At the r2SCAN level, FeGeTa [Pnma, orthorhombic] shows a mean field temperature of 1170 K, a Curie Weiss temperature of 678 K and a magnon bandwidth of 456 meV.
According to r2SCAN, CoIrNb [P63/mmc, hexagonal] (remark: With all its spins parallel, the crystal lies 16 meV per spin above this order in r2SCAN, which is far less than in the model. So its spins don't follow the model, and none of these values can be relied on) has a mean field temperature of 248 K, a magnon bandwidth of 283 meV and a fastest magnon speed of 35 km/s.
At the r2SCAN+U level, Cs2F12SrV3 [C2/m, monoclinic] shows a mean field temperature of 183 K, a Curie Weiss temperature of 183 K and a magnon bandwidth of 106 meV.
At the r2SCAN level, HfFeP [Pnma] shows a mean field temperature of 847 K, a magnon bandwidth of 346 meV and a fastest magnon speed of 58 km/s.
At the r2SCAN level, BaO6RhSr2 [P21/c, monoclinic] shows a mean field temperature of 26 K, a Curie Weiss temperature of -35 K, a magnon bandwidth of 5.2 meV and a fastest magnon speed of 4.1 km/s.
According to r2SCAN, Ga3MnNi2Ti3 [P-62m, hexagonal] has a mean field temperature of 43 K and a magnon bandwidth of 160 meV.
According to r2SCAN, Nb4FeNi [P4/mcc] has a mean field temperature of 556 K and a Curie Weiss temperature of 556 K.
At the r2SCAN level, Cr5S8Tl [C2/m, monoclinic] shows a mean field temperature of 236 K.
At the r2SCAN+U level, CuO8P2Ra2 [C2/m, monoclinic] shows a mean field temperature of 37 K, a Curie Weiss temperature of -38 K, a magnon bandwidth of 19 meV and a fastest magnon speed of 15 km/s.